{"formula": "PdCoB2", "sg": "P21/c", "xc": "PBEsol+DMFT", "calculated E_gap [eV]": 0.00}
{"formula": "Zn5Cd3S6Te2", "sg": "P3m1", "xc": "HSE", "calculated E_gap [eV]": 1.18}
{"formula": "CdZnSeS", "sg": "R3m", "case": "at 300 K", "xc": "r²SCAN", "lattice thermal conductivity (kL) [W m⁻¹ K⁻¹]": 5.7, "isotopically pure κph [W m⁻¹ K⁻¹]": 5.8, "κL at 100 nm grain size [W m⁻¹ K⁻¹]": 2.9, "lattice contribution to the thermal diffusivity [mm²/s]": 3.5, "CV [MJ/(m³ K)]": 1.63, "heat-capacity-weighted mean anharmonic linewidth relative to frequency (%)": 3.2}
{"formula": "V2NbBaO8", "sg": "P-3m1", "xc": "r2SCAN+U", "Ba 5p orbital occupancy per atom": 5.9, "centre of gravity of the occupied Ba 5p states with respect to the Fermi energy [eV]": -13.55, "Nb 4d orbital occupancy per atom": 2.6, "centre of gravity of the occupied Nb 4d states with respect to the Fermi energy [eV]": -6.34, "V 3d orbital occupancy per atom": 3.0, "centre of gravity of the occupied V 3d states with respect to the Fermi energy [eV]": -5.81}
{"formula": "P4/nmm SnO(001) on F-43m ZnS(100)", "xc": "r2SCAN+rVV10 with HSE06 band edges", "VBM of SnO relative to ZnS [eV]": 0.961, "CBM of SnO relative to ZnS [eV]": -2.20}
{"formula": "AlSrSi2", "sg": "Pnma", "xc": "r²SCAN", "plasma energy ħω_p [eV]": 1.57, "r.m.s. Fermi speed [×10⁵ m/s]": 3.17, "λ × ρ0 [×10⁻¹⁶ Ω m²]": 70.8, "lowest free-carrier plasma energy [eV]": 1.07, "largest principal plasma frequency [eV]": 2.09, "ρ0λ along the best axis [×10⁻¹⁶ Ω m²]": 45.8}
{"formula": "orthorhombic BaTiO3(100) deposited on GaSb(100)", "xc": "r2SCAN+rVV10", "shortest distance across the interface [Å]": 3.51}
{"formula": "ferroelectric KDP (monopotassium phosphate)", "xc": "r²SCAN", "electron Fröhlich parameter αe": 3.17, "polaronic binding energy of a conduction electron [meV]": 222, "polaron mass for electrons [m0]": 1.0, "average ħω_LO [meV]": 67}
{"formula": "Pu2AgRb3O9", "sg": "P-3m1", "xc": "r2SCAN shifted to the HSE06 gap", "calculated absorption threshold measured from the band-gap energy [eV]": 0.05, "optical absorption edge at 10 μm⁻¹ (direct transitions only) [eV]": 2.48, "absorption coefficient at 589 nm from direct transitions [per μm]": 0.00, "ideal solar cell efficiency η (thickness L = 0.5 μm, direct absorption) [%]": 16.1}
{"formula": "Y6As3PSe2", "sg": "C2/m", "xc": "r²SCAN", "K0 [GPa]": 84}
{"formula": "MgBe2Se3", "sg": "Cc", "xc": "RS-DDH", "calculated E_gap [eV]": 3.83}
{"formula": "VTi3S6", "sg": "R-3", "xc": "r²SCAN", "plasma energy ħω_p [eV]": 1.80, "r.m.s. Fermi speed [×10⁵ m/s]": 2.26, "λ × ρ0 [×10⁻¹⁶ Ω m²]": 36.6, "lowest free-carrier plasma energy [eV]": 0.95, "largest principal plasma frequency [eV]": 2.10, "ρ0λ along the best axis [×10⁻¹⁶ Ω m²]": 27.6}